First-principles data

We ran PBEsol on MnFe8Pd2Ni (Pmm2, #25) (+1.2% uniaxial strain along [001]) (remark: doubtful) and found that its d_max from Pd to its first coordination shell is 2.630 Å and its average lateral strain is -0.393 %.